gamma-germanium(II) selenide, at T = 300 K by r2SCAN+rVV10 -> median group speed of heat-carrying modes in the direction of best heat conduction 1.7 km s⁻¹, κ-weighted median phonon lifetime for transport along the most conductive direction 12 ps
orthorhombic AlCrSe3 in Pnma, #62, at T = 600 K by DFT (r2SCAN) -> v_median of heat carriers along the axis of smallest κ 1.7 km s⁻¹, median lifetime of the phonons responsible for heat conduction along the hardest heat-flow direction 45 ps
tetragonal AgGaAl4S8 in P-42m, #111, at T = 600 K by DFT (r2SCAN) -> median group speed of heat-carrying modes in the direction of best heat conduction 1.7 km s⁻¹, κ-weighted median phonon lifetime for transport along the most conductive direction 2.5 ps
RbV(SO4)2 in R-3, at 300 K by r2SCAN+U -> v_median of heat carriers along the axis of smallest κ 1.6 km s⁻¹, median lifetime of the phonons responsible for heat conduction along the hardest heat-flow direction 5.7 ps